| Crystal | Space group | Case | Functional | Result |
|---|---|---|---|---|
| tetragonal CuAl | P4/mmm | - | r2SCAN | V_zz(Cu) 1.46 ×10²¹ V/m²; Cu-site field-gradient asymmetry parameter 0.00; size of the Cu NMR quadrupolar coupling C_Q 7.74 MHz; highest NQR transition frequency for Cu 3.87 MHz; V_zz(Al) 0.37 ×10²¹ V/m²; Al-site field-gradient asymmetry parameter 0.00 |
| ThRh3 (111)/SnNb2O6 (100) | - | - | r2SCAN+rVV10 | shortest film–substrate distance 2.43 angstrom; interface dipole 0.18 eV |
| triclinic C17H14O | P-1 | - | r2SCAN+rVV10 | E_above_hull 171 meV atom⁻¹; E_coh per atom 5.26 eV per atom; D_calc 1.33 g/cm3 |
| monoclinic Y2BrCl2 | C2/m | - | r2SCAN+rVV10 | m_h* along a 2.3 m_0; m_h* (∥ b) 3.3 m_0 |
| Tl3TaSe3S | R3m | - | r2SCAN+rVV10 | V_zz(Se) -4.81 ×10²¹ V/m²; Se-site field-gradient asymmetry parameter 0.29; V_zz(S) -3.06 ×10²¹ V/m²; S-site field-gradient asymmetry parameter 0.00; size of the S NMR quadrupolar coupling C_Q 5.13 MHz; highest NQR transition frequency for S 2.56 MHz |
| CoSi/ZnS (001) | - | - | r2SCAN | interfacial energy γ 1.97 J m⁻² |
| tetragonal Sc5MgCo4 | P4/mmm | - | r2SCAN | mean atomic volume 17 Å³ per atom |
| hexagonal ordered Ba0.5Ca0.5As | P-6m2 | +2% strain along the [1-100] axis, no transverse cell relaxation | HSE06 | lowest zone-center optical phonon frequency (negative if imaginary) 93.99 cm^-1 |
| 3R-tungsten(IV) selenide | R3m | conduction-band electrons | HSE06 + SOC | Seebeck coefficient α for a doping density of 1e+18/cm³ at 600 K -600 μV K⁻¹; Seebeck coefficient α for a doping density of 1e+19/cm³ at 600 K -403 μV K⁻¹; Seebeck coefficient α for a doping density of 1e+20/cm³ at 600 K -221 μV K⁻¹; Seebeck coefficient α for a doping density of 1e+21/cm³ at 600 K -114 μV K⁻¹ |
| (100)-oriented orthorhombic YBO2Se surface | Cmc21 | top layer YBO2Se, then YBO2Se, from the bulk band edges | HSE06 | surface electron affinity (EA) 2.1 eV |
| monoclinic manganese(IV) carbonate (Mn(CO3)2) | P21/c | - | r2SCAN+U | Curie point temperature 17 K; MFA critical temperature T_c 31 K; Curie–Weiss temperature 31 K; magnon band width 12 meV; spin stiffness D 11 meV Å²; exchange stiffness A 0.14 pJ/m |
| tetragonal lithium zinc thiophosphate (LiZnPS4) | I-4 | - | r2SCAN | Froehlich coupling parameter of the electron polaron 1.96; polaron binding energy E_pol (electron) 75 meV; polaron effective mass m*_p (electron) 2.0 m_0; hole–LO-phonon Fröhlich coupling α_h 1.73; hole polaron stabilization energy 67 meV; polaronic hole mass 1.5 m_0 |